Simulation summary

DFT (r2SCAN) gives an isolated Al solute atom in alpha-ditantalum carbide (remark: it replaces Ta) a solution enthalpy at the solid solubility limit of 1.52 eV and a ΔV on adding the solute of -1.9 Å³ per solute atom.
DFT (r2SCAN) predicts that an isolated Mn solute atom in SrCo<sub>2</sub>Al<sub>9</sub> [P6/mmm, #191] (remark: it replaces Co) has a solution enthalpy at the solid solubility limit of 0.55 eV, a ΔV on adding the solute of 3.6 Å³ per solute atom and a solute magnetic moment of 1.4 μ_B.
DFT (r2SCAN) predicts that a dilute As solute in orthorhombic MnCoSi [Pnma] (remark: it replaces Si) has a solution enthalpy at the solid solubility limit of 0.73 eV and a ΔV on adding the solute of 2.9 Å³ per solute atom.
DFT (r2SCAN) gives an isolated Ca solute atom in orthorhombic nickel monogermanide [Pnma, #62] (remark: it replaces Ge) a solution enthalpy at the solid solubility limit of 2.14 eV and a ΔV on adding the solute of 9.7 Å³ per solute atom.
DFT (r2SCAN) predicts that an isolated As solute atom in tetragonal iron hemiboride [I4/mcm, #140] (remark: it replaces B) has a solution enthalpy at the solid solubility limit of 1.85 eV and a ΔV on adding the solute of 10.7 Å³ per solute atom.
DFT (r2SCAN) predicts that an isolated Sb solute atom in D88 Zr<sub>5</sub>Si<sub>3</sub> (remark: it replaces Si) has a solution enthalpy at the solid solubility limit of 0.38 eV and a ΔV on adding the solute of 8.6 Å³ per solute atom.